Calculated properties

Q: What does r2SCAN+SOC give for YbMg2Sb2 (ytterbium magnesium antimonide) (space group P-3m1, No. 164) (remark: The undoped crystal's own electrons and holes change the coefficient by 10 μV/K or more up to 10²¹ per cm³ at 300 K, up to 10²¹ at 600 K and up to 10²¹ at 900 K, and the second set's often at heavier doping and lower temperature too. Those values, of which some even have their sign reversed, hang on the overlap, and on giving electrons and holes the same relaxation time. r2SCAN can close a real gap. HSE06 gives these bands a gap of 0.65 eV; The holes are so heavy that they may hop rather than move in bands, which the calculation assumes)?
A: The undoped electrical conductivity over relaxation time at 300 K is 33 ×10¹⁸ per Ω m s, the undoped electrical conductivity over relaxation time at 600 K is 62 ×10¹⁸ per Ω m s and the undoped electrical conductivity over relaxation time at 900 K is 90 ×10¹⁸ per Ω m s.

Task: estimate the HSE06+SOC result for Cu2CdGeTe4 (space group I-42m).
Answer: intrinsic σ/τ along the a axis at 300 K 0.00012 ×10¹⁸ per Ω m s, intrinsic σ/τ along the a axis at 600 K 0.038 ×10¹⁸ per Ω m s, intrinsic σ/τ along the a axis at 900 K 0.34 ×10¹⁸ per Ω m s, c-axis electrical conductivity per relaxation time σ/τ of the undoped material at 300 K 0.00012 ×10¹⁸ per Ω m s, c-axis electrical conductivity per relaxation time σ/τ of the undoped material at 600 K 0.038 ×10¹⁸ per Ω m s and c-axis electrical conductivity per relaxation time σ/τ of the undoped material at 900 K 0.32 ×10¹⁸ per Ω m s

Task: estimate the r2SCAN+SOC result for WTe2 (tungsten telluride) (space group P-6m2, No. 187) (remark: The undoped crystal's own electrons and holes change the coefficient by 10 μV/K or more up to 10¹⁹ per cm³ at 900 K, and the second set's often at heavier doping and lower temperature too. Those values hang on the gap, and on giving electrons and holes the same relaxation time. r2SCAN usually makes a gap too narrow. HSE06 gives these bands a gap of 0.97 eV).
Answer: undoped electrical conductivity over relaxation time at 600 K 0.0048 ×10¹⁸ per Ω m s and undoped electrical conductivity over relaxation time at 900 K 0.11 ×10¹⁸ per Ω m s

Q: What does r2SCAN+SOC give for K2UO4 (potassium uranium oxide) (space group I4/mmm, No. 139)?
A: The undoped electrical conductivity over relaxation time at 900 K is 0.00041 ×10¹⁸ per Ω m s.

Q: What does r2SCAN+SOC give for β-HgS (space group F-43m) (remark: The undoped crystal's own electrons and holes change the coefficient by 10 μV/K or more up to 10¹⁹ per cm³ at 300 K, up to 10²⁰ at 600 K and up to 10²⁰ at 900 K, and the second set's often at heavier doping and lower temperature too. Those values, of which some even have their sign reversed, hang on the gap, and on giving electrons and holes the same relaxation time. r2SCAN usually makes a gap too narrow. HSE06 gives these bands a gap of 0.37 eV)?
A: The undoped electrical conductivity over relaxation time at 300 K is 0.62 ×10¹⁸ per Ω m s, the undoped electrical conductivity over relaxation time at 600 K is 1.9 ×10¹⁸ per Ω m s and the undoped electrical conductivity over relaxation time at 900 K is 3.5 ×10¹⁸ per Ω m s.

Q: What does r2SCAN+SOC give for BaP3 (barium phosphide) (space group P21/c, No. 14)?
A: The ratio of electrical conductivity to relaxation time along the highest-conductivity axis at 900 K without doping is 0.0010 ×10¹⁸ per Ω m s, the undoped electrical conductivity over relaxation time along the second principal axis at 900 K is 0.00089 ×10¹⁸ per Ω m s and the intrinsic conductivity per relaxation time σ/τ at 900 K along the least conductive axis is 0.00063 ×10¹⁸ per Ω m s.

Task: estimate the r2SCAN+SOC result for AgCu2NbSe4 (silver copper niobium selenide) (space group P-42m, No. 111).
Answer: intrinsic σ/τ along the a axis at 900 K 0.0013 ×10¹⁸ per Ω m s and c-axis electrical conductivity per relaxation time σ/τ of the undoped material at 900 K 0.0015 ×10¹⁸ per Ω m s

Task: estimate the r2SCAN+SOC result for BaCuScTeSe2 (space group Cmcm) (remark: The undoped crystal's own electrons and holes change the coefficient by 10 μV/K or more up to 10¹⁸ per cm³ at 600 K and up to 10¹⁹ at 900 K, and the second set's often at heavier doping and lower temperature too. Those values hang on the gap, and on giving electrons and holes the same relaxation time. r2SCAN usually makes a gap too narrow. HSE06 gives these bands a gap of 0.93 eV).
Answer: intrinsic σ/τ along the a axis at 300 K 0.00019 ×10¹⁸ per Ω m s, intrinsic σ/τ along the a axis at 600 K 0.066 ×10¹⁸ per Ω m s, intrinsic σ/τ along the a axis at 900 K 0.60 ×10¹⁸ per Ω m s, intrinsic σ/τ along b at 300 K 2.7e-05 ×10¹⁸ per Ω m s, intrinsic σ/τ along b at 600 K 0.0088 ×10¹⁸ per Ω m s and intrinsic σ/τ along b at 900 K 0.071 ×10¹⁸ per Ω m s

Task: estimate the r2SCAN+SOC result for Sr2Zn2O2TeS (space group P3m1, No. 156) (remark: The undoped crystal's own electrons and holes change the coefficient by 10 μV/K or more up to 10¹⁸ per cm³ at 900 K, and the second set's often at heavier doping and lower temperature too. Those values hang on the gap, and on giving electrons and holes the same relaxation time. r2SCAN usually makes a gap too narrow. HSE06 gives these bands a gap of 1.30 eV).
Answer: undoped electrical conductivity over relaxation time at 600 K 0.00093 ×10¹⁸ per Ω m s and undoped electrical conductivity over relaxation time at 900 K 0.024 ×10¹⁸ per Ω m s

Task: estimate the r2SCAN+SOC result for Ag5SbS4 (space group Cmc21) (remark: The undoped crystal's own electrons and holes change the coefficient by 10 μV/K or more up to 10¹⁸ per cm³ at 900 K, and the second set's often at heavier doping and lower temperature too. Those values hang on the gap, and on giving electrons and holes the same relaxation time. r2SCAN usually makes a gap too narrow. HSE06 gives these bands a gap of 1.54 eV).
Answer: undoped electrical conductivity over relaxation time at 600 K 0.00040 ×10¹⁸ per Ω m s and undoped electrical conductivity over relaxation time at 900 K 0.018 ×10¹⁸ per Ω m s

Q: What does r2SCAN+SOC give for ZnSiP (space group C2/m) (remark: The undoped crystal's own electrons and holes change the coefficient by 10 μV/K or more up to 10¹⁹ per cm³ at 300 K, up to 10²⁰ at 600 K and up to 10²⁰ at 900 K, and the second set's often at heavier doping and lower temperature too. Those values, of which some even have their sign reversed, hang on the overlap, and on giving electrons and holes the same relaxation time. r2SCAN can close a real gap. HSE06 gives these bands a gap of 0.37 eV)?
A: The ratio of electrical conductivity to relaxation time along the highest-conductivity axis at 300 K without doping is 3.1 ×10¹⁸ per Ω m s, the ratio of electrical conductivity to relaxation time along the highest-conductivity axis at 600 K without doping is 7.1 ×10¹⁸ per Ω m s, the ratio of electrical conductivity to relaxation time along the highest-conductivity axis at 900 K without doping is 12 ×10¹⁸ per Ω m s, the undoped electrical conductivity over relaxation time along the second principal axis at 300 K is 1.5 ×10¹⁸ per Ω m s, the undoped electrical conductivity over relaxation time along the second principal axis at 600 K is 3.3 ×10¹⁸ per Ω m s and the undoped electrical conductivity over relaxation time along the second principal axis at 900 K is 5.8 ×10¹⁸ per Ω m s.

Q: What does r2SCAN+SOC give for RhAsS4 (space group C2/m) (remark: The undoped crystal's own electrons and holes change the coefficient by 10 μV/K or more up to 10¹⁹ per cm³ at 900 K, and the second set's often at heavier doping and lower temperature too. Those values hang on the gap, and on giving electrons and holes the same relaxation time. r2SCAN usually makes a gap too narrow. HSE06 gives these bands a gap of 1.41 eV)?
A: The undoped electrical conductivity over relaxation time at 600 K is 0.0019 ×10¹⁸ per Ω m s and the undoped electrical conductivity over relaxation time at 900 K is 0.064 ×10¹⁸ per Ω m s.